First-principles data

In$_2$AlGaSe$_4$ (I-42m) was studied in DFT (PBEsol), where its unit-cell volume (16 atoms) equals 396.8 Å³.
Within r2SCAN0, α-calcium tetraborate is found to have a volume of the conventional unit cell (96 atoms) of 936.0 Å³.
Within DFT (PBEsol), Ca$_4$TaNbN$_6$ (C2) is found to have a conventional cell volume (24 atoms) of 361.4 Å³.
Within GFN1-xTB (tight binding), Bi$_3$SbSeTe$_5$ (Pm) is found to have a volume of the conventional unit cell (10 atoms) of 293.9 Å³.
Within PBE+U, CaCo$_2$Ge$_2$O$_8$ (Cc) is found to have a conventional cell volume (Z = 4) of 760.8 Å³.
Within r2SCAN+rVV10, CsIn2PuBr6 (P1) is found to have a volume of the conventional unit cell of 369.5 Å³, a number of atoms in the cell of 10 and a volume per atom of 36.95 Å³.
AgIO3 (Pca21) was studied in optB88-vdW, where its volume of the unit cell (40 atoms) equals 623.2 Å³.
MnAg$_3$S$_4$ (I-42m) was studied in DFT (PBEsol), where its conventional cell volume equals 329.5 Å³ and its number of formula units Z equals 2.
Within DFT (r2SCAN), Cs$_3$In$_3$As$_2$ (R-3m) is found to have a unit-cell volume (hexagonal axes, 24 atoms) of 846.3 Å³ and a volume per atom of 35.26 Å³.
Ca2Pd6P3 (P-62m) was studied in DFT (r2SCAN), where its volume of the unit cell (Z = 1) equals 189.2 Å³ and its volume per atom equals 17.20 Å³.
Within DFT (r2SCAN), Zr$_3$ScFeCo$_3$ (C2/c) is found to have a conventional cell volume of 517.5 Å³, a number of formula units Z of 4 and a volume per atom of 16.17 Å³.
Zr$_7$V (P-6m2) was studied in PET-OMat-S (machine-learned potential), where its volume of the unit cell (Z = 1) equals 178.9 Å³.
Sn$_3$Ge$_3$Si$_2$ (P3m1) was studied in MACE-MPA-0 (machine-learned potential), where its cell volume V equals 213.7 Å³ and its number of formula units Z equals 1.
Within MACE-MPA-0 (machine-learned potential), ZrSiN2O (Cc) is found to have a cell volume V of 312.5 Å³, a number of formula units Z of 4 and a volume per atom of 15.63 Å³.
CsMgAuSe$_2$ (Cmme) was studied in AM05, where its unit cell volume (Z = 4) equals 600.4 Å³.
Within LAK, NiFe$_2$ (Fm-3m) is found to have a unit cell volume of 174.4 Å³, a number of atoms in the cell of 12 and a volume per atom of 14.53 Å³.
Within DFT (r2SCAN), Cs$_3$Li$_2$ScF$_8$ (P-3m1) is found to have a cell volume V (Z = 1) of 251.0 Å³.
BaSrLa$_2$Au$_8$ (Immm) was studied in DFT (r2SCAN), where its unit-cell volume equals 619.3 Å³ and its number of atoms in the cell equals 24.
Within DFT (PBEsol), HfTa3 (P-6m2) is found to have a unit cell volume of 75.06 Å³ and a number of formula units Z of 1.
InGa4AlP6 (R3) was studied in PET-OMat-S+D3(BJ) (machine-learned potential), where its unit cell volume (hexagonal axes, Z = 3) equals 757.0 Å³.
Within r2SCAN+rVV10, GeMo2O7 (P21) is found to have a unit cell volume (Z = 4) of 428.4 Å³.
Within DFT (r2SCAN), Ho$_4$BS$_3$ (Cmmm) is found to have a unit cell volume (16 atoms) of 326.1 Å³.
Within DFT (PBEsol), Ta$_2$Nb$_3$VC$_3$ (P3m1) is found to have a unit cell volume of 119.2 Å³ and a number of formula units Z of 1.
Fe$_5$PtNi$_4$ (Pmmm) was studied in EAM (force field), where its volume of the unit cell equals 115.4 Å³ and its number of atoms in the cell equals 10.